CrBiS2 in R-3m by r2SCAN+rVV10 => DOS within ~0.4 eV of EF 0.131 states/eV per atom, maximum atom-resolved spin moment 2.867 Bohr magnetons
MnNi2Zn in P4/mmm by r2SCAN meta-GGA (remark: doubtful: it relaxed to a cell whose proportions differ from the given one's by over 8%) => DOS within ~0.4 eV of EF 0.317 states/eV per atom, spin polarisation of the electronic states near the Fermi level -5.72 %, maximum atom-resolved spin moment 3.775 Bohr magnetons
Pt5GaBi in P4/mmm, Sn substituting for Bi, 1 in 4 by r2SCAN+SOC => DOS within ~0.4 eV of EF 0.383 states/eV per atom
VW4Si10 in Fmmm by rev-vdW-DF2 => DOS within ~0.4 eV of EF 0.226 states/eV per atom
V5RuGa2 in P-4m2, niobium-on-vanadium substitution (Nb_{V}) (site 1 of 2), 1 in 20 by DFT-LDA => DOS within ~0.4 eV of EF 1.063 states/eV per atom
Ni3Au3Pd2 in C222 by r2SCAN+rVV10 => DOS within ~0.4 eV of EF 0.801 states/eV per atom, spin polarisation of the electronic states near the Fermi level -63.71 %, maximum atom-resolved spin moment 0.929 Bohr magnetons, excess enthalpy over a mechanical mixture of I4/mmm Ni3Pd and I4/mmm Au3Pd 95.18 meV/atom
Ti7VC4 in R3m by r2SCAN meta-GGA => DOS within ~0.4 eV of EF 0.590 states/eV per atom
Pt3Cu2 in R-3m by GGA-PBEsol => DOS within ~0.4 eV of EF 0.819 states/eV per atom, arithmetic mean of the Voigt and Reuss shear moduli 79.88 GPa, isotropic Young's modulus in the Voigt–Reuss–Hill (VRH) scheme 215.5 GPa, elastic stiffness coefficient c11 408.4 GPa, elastic stiffness coefficient c12 176.2 GPa, elastic stiffness coefficient c13 158.6 GPa